Computed values

r2SCAN+rVV10 with HSE06 band edges predicts that a film of hexagonal La(0001) on monoclinic HfO<sub>2</sub>(10-1) (remark: this method failed a lab check: a barrier's change between two metals on one substrate) has a φ<sub>Bn</sub> of 1.08 eV and a φ<sub>Bp</sub> of 4.58 eV.